Within DFT-r2SCAN, Mg3AgZn8 (P3m1) is found to have a smallest zinc–zinc separation d_min of 2.50 Å, a first-neighbor distance r(Ag–Zn) of 2.96 Å and a first-neighbor distance r(Mg–Zn) of 2.96 Å.

orthorhombic BaHfTe3 (Pnma) was studied in r²SCAN+rVV10, where its first-neighbor distance r(Hf–Te) equals 2.79 Å and its first-neighbor distance r(Ba–Te) equals 3.51 Å.

cubic Er3Ni6Al2 (Im-3m) was studied in DFT-r2SCAN, where its first-neighbor distance r(Ni–Al) equals 2.44 Å and its first-neighbor distance r(Er–Ni) equals 2.74 Å.

Within DFT-r2SCAN, cubic ScRhPtSn (F-43m) is found to have a first-neighbor distance r(Rh–Sn) of 2.81 Å, a first-neighbor distance r(Sc–Pt) of 2.81 Å and a first-neighbor distance r(Sc–Rh) of 2.81 Å.

Within r²SCAN+rVV10, rhombohedral Tl3AsS3 (R3m) is found to have a first-neighbor distance r(As–S) of 2.26 Å and a first-neighbor distance r(Tl–S) of 3.04 Å.

Within DFT-r2SCAN, La5Ru3 (P-1) is found to have a first-neighbor distance r(La–Ru) of 2.48 Å.

monoclinic ordered CuGaTe0.5S1.5 (C2) was studied in DFT-r2SCAN, where its first-neighbor distance r(Cu–S) equals 2.30 Å, its first-neighbor distance r(Ga–S) equals 2.31 Å and its first-neighbor distance r(Cu–Te) equals 2.56 Å.

Within DFT-r2SCAN, MoCrFe (Imma) is found to have a smallest chromium–chromium separation d_min of 2.34 Å, a smallest iron–iron separation d_min of 2.36 Å and a first-neighbor distance r(Mo–Fe) of 2.76 Å.